AlN4Sc3 (space group I4/mmm); DFT-PBEsol; unit cell volume 169.3 Å³; number of formula units Z 2; volume per atom 10.58 Å³
CuNi7 (space group Fm-3m); DFT-PBEsol; unit cell volume 335.2 Å³; number of atoms in the cell 32; volume per atom 10.48 Å³